crystal & functional & O adsorption energy (RPBE) [eV] & ΔE$_{ads}$(OOH) at the RPBE level [eV] & difference in adsorption energy (O minus OOH) calculated with the RPBE functional [eV] \\
\hline
β-NiAs$_2$ (101) & RPBE & 1.588 & 3.88 & -2.30 \\